Formula & Symmetry & Theory & Mean Bader basin volume (Sc) [Å³] & Mean Bader basin volume (Cu) [Å³] & Mean Bader basin volume (Au) [Å³] & Mean Bader basin volume (In) [Å³] \\
\hline
ScCuAuIn intermetallic & F$\bar{4}$3m & r2SCAN & 11.0 & 16.7 & 24.4 & 18.7 \\